MgK₄Br₆ in R3̄c by r²SCAN → unit cell volume (hexagonal axes, 66 atoms) 2161 Å³
Ta5Sb4 in I4/m by r²SCAN → unit cell volume (18 atoms) 379.3 Å³
HfO₂ in Pbcn by PET-MAD-S 1.6 (machine-learned potential) → unit-cell volume 146.8 Å³, number of formula units Z 4
TlGeSbSe₃ in P2₁/m by r2SCAN+rVV10 → volume of the unit cell (Z = 2) 329.3 Å³
MgAg2SnTe4 in I-42m by SevenNet-l3i5 (machine-learned potential) → unit cell volume 551.9 Å³, number of formula units Z 2
Al₆PtNi₃La in Amm2 by r2SCAN+rVV10 → conventional cell volume (22 atoms) 338.7 Å³, volume per atom 15.39 Å³
NbSiC₂ in P3m1 by LDA → unit cell volume (Z = 2) 96.25 Å³, volume per atom 12.03 Å³
CuMnMg₂Si₂ in P4/nmm by r²SCAN → unit cell volume (12 atoms) 193.4 Å³
IrSbP in P2₁/c by PET-OMat-S+D3(BJ) (machine-learned potential) → unit-cell volume 220.7 Å³, number of formula units Z 4
MgSiO3 in P21/m by r2SCAN+D3(BJ) → unit cell volume (Z = 2) 109.6 Å³
EuCa₂NaF₈ in I4/mmm by r²SCAN → conventional cell volume 324.7 Å³, number of atoms in the cell 24, volume per atom 13.53 Å³
Ca3Rh4Si4 in I-43m by r²SCAN → unit cell volume (Z = 2) 405.9 Å³
Ni2MnTi3(PO4)6 in R3 by r2SCAN+U → cell volume (hexagonal axes) 1304 Å³, number of formula units Z 3
PdSn4 in Ccce by GGA-PBEsol → cell volume V 470.5 Å³, number of atoms in the cell 20
Al₂FeSi₂ in C2/m by r²SCAN → cell volume V 278.4 Å³, number of formula units Z 4, volume per atom 13.92 Å³
MnCu₂Sr₂O₂Se₂ in I4/mmm by r²SCAN → unit cell volume 308.2 Å³, number of atoms in the cell 18, volume per atom 17.12 Å³